Computed values

Task: estimate the r2SCAN meta-GGA result for AlFe3Nb2 in P63/mmc, hexagonal.
Answer: hyperbolic spectral bandwidth Δ(ħω) 0.00 eV and mean imaginary dielectric constant ε₂ due to interband transitions at wavelengths of 800 to 2500 nm 55

Task: estimate the r2SCAN meta-GGA result for CaPd4Ge2 in P42/mnm.
Answer: hyperbolic spectral bandwidth Δ(ħω) 0.00 eV and mean imaginary dielectric constant ε₂ due to interband transitions at wavelengths of 800 to 2500 nm 38

Q: What does r2SCAN meta-GGA give for Mg6Rh5 in Immm, orthorhombic?
A: The hyperbolic spectral bandwidth Δ(ħω) is 0.00 eV and the mean imaginary dielectric constant ε₂ due to interband transitions at wavelengths of 800 to 2500 nm is 33.

Task: estimate the r2SCAN meta-GGA result for delta′-NNb.
Answer: hyperbolic spectral bandwidth Δ(ħω) 0.16 eV and mean imaginary dielectric constant ε₂ due to interband transitions at wavelengths of 800 to 2500 nm 6.9

Task: estimate the r2SCAN meta-GGA result for Ag9In2Sr3 in Immm, orthorhombic.
Answer: hyperbolic spectral bandwidth Δ(ħω) 0.00 eV and mean imaginary dielectric constant ε₂ due to interband transitions at wavelengths of 800 to 2500 nm 48

Task: estimate the r2SCAN meta-GGA result for Au3Ca2Ga2 in C2/m, monoclinic.
Answer: hyperbolic spectral bandwidth Δ(ħω) 0.00 eV and mean imaginary dielectric constant ε₂ due to interband transitions at wavelengths of 800 to 2500 nm 37

Task: estimate the r2SCAN meta-GGA result for Mo4VW in Cmmm, orthorhombic.
Answer: hyperbolic spectral bandwidth Δ(ħω) 0.00 eV and mean imaginary dielectric constant ε₂ due to interband transitions at wavelengths of 800 to 2500 nm 29

Task: estimate the r2SCAN meta-GGA result for ScPdAu in Cmcm.
Answer: hyperbolic spectral bandwidth Δ(ħω) 0.00 eV and mean imaginary dielectric constant ε₂ due to interband transitions at wavelengths of 800 to 2500 nm 32

Task: estimate the r2SCAN+rVV10 result for Ni2Te3 in R-3m.
Answer: hyperbolic spectral bandwidth Δ(ħω) 0.00 eV and mean imaginary dielectric constant ε₂ due to interband transitions at wavelengths of 800 to 2500 nm 49

Task: estimate the r2SCAN meta-GGA result for RuV5W4 in P4/mmm, tetragonal.
Answer: hyperbolic spectral bandwidth Δ(ħω) 0.00 eV and mean imaginary dielectric constant ε₂ due to interband transitions at wavelengths of 800 to 2500 nm 44

Task: estimate the r2SCAN meta-GGA result for Mg2Rh5AuB2 in P4/mbm.
Answer: hyperbolic spectral bandwidth Δ(ħω) 0.00 eV and mean imaginary dielectric constant ε₂ due to interband transitions at wavelengths of 800 to 2500 nm 28

Q: What does r2SCAN meta-GGA give for Cu3PtY4 in Pmm2, orthorhombic?
A: The hyperbolic spectral bandwidth Δ(ħω) is 0.00 eV and the mean imaginary dielectric constant ε₂ due to interband transitions at wavelengths of 800 to 2500 nm is 41.